First-principles data

orthorhombic Np2SrN4 (Cmcm, no. 63) by r2SCAN → formation energy -1.4 eV per atom
triclinic NiAg2NaCl6 (P1, no. 1) by r2SCAN+U → formation energy -1.0 eV per atom
cubic AlRhSc4 (F-43m, no. 216) by r2SCAN → formation energy -0.6 eV per atom
monoclinic CuZnMg5Ca (C2/m, no. 12) by r2SCAN → formation energy -0.1 eV per atom
tetragonal GaRh4Mg3 (P4/mmm, no. 123) by r2SCAN → formation energy -0.6 eV per atom
monoclinic W4Na2O13 (C2/m, no. 12) by r2SCAN → formation energy -2.3 eV per atom [expt.: W4Na2O13 (P-1): formation enthalpy = -4311 kJ/mol]
Hf4O2AsTe (P-6m2) by SevenNet-l3i5 (machine-learned potential) (remark: doubtful: it relaxed to a cell whose proportions differ from the given one's by over 8%) → formation energy -1.5 eV per atom
monoclinic SnK2P2O7 (P2_1/c, no. 14) by r2SCAN → formation energy -2.3 eV per atom